First-principles data

C6H8N2O2 (P-1) was studied in r²SCAN+rVV10, where its ΔE_hull equals 115 meV atom⁻¹, its E_coh equals 4.83 eV/atom and its D_calc equals 1.56 g/cm^3.
Within r²SCAN+rVV10, barium manganese aluminum telluride (Ba2MnAlTe5) (Cmc21) is found to have a Bader partial charge averaged over Ba sites of 1.39 e, a Bader partial charge averaged over Mn sites of 0.98 e, a Bader partial charge averaged over Al sites of 1.98 e and a Bader partial charge averaged over Te sites of -1.15 e.
Ga2AlPSb2 (P3m1) was studied in HISS, where its lowest zone-centre optic mode frequency (negative when imaginary) equals 51.02 cm-1.
Within r²SCAN+U, sodium silver nickel fluoride (Na2AgNiF6) (P21/c) is found to have a calculated minimum direct energy gap of 0.66 eV.
Within r²SCAN with HSE06 band edges, Nb(Li) in lithium niobium oxide (Li3NbO4) (P2/c) (site 2e at 0 0.09 0.25) (remark: further charges may be stable) is found to have an unpaired-electron count n_unp at a net charge of +4 of 0.00, an unpaired-electron count n_unp at a net charge of +3 of 1, an unpaired-electron count n_unp at a net charge of +2 of 0.00, an unpaired-electron count n_unp at a net charge of +1 of 1, an unpaired-electron count n_unp at a net charge of 0 of 0.00 and an unpaired-electron count n_unp at a net charge of -1 of 1.
The (110) surface of La2AsSb (P4/mmm) (12.6 Å film) was studied in DFT (PBEsol), where its workfunction equals 3.9 eV.
lithium barium arsenide (LiBaAs) (P-6m2) was studied in HSE06 + spin-orbit coupling, where its 600 K conductivity-to-relaxation-time ratio (undoped) equals 3.6e-05 ×10¹⁸ per Ω m s and its 900 K conductivity-to-relaxation-time ratio (undoped) equals 0.0035 ×10¹⁸ per Ω m s.
Sn4Se3STe4 (Cm) was studied in HSE06 hybrid DFT (remark: doubtful: it includes the strain energy of another functional's geometry), where its E_f equals -0.2 eV/atom.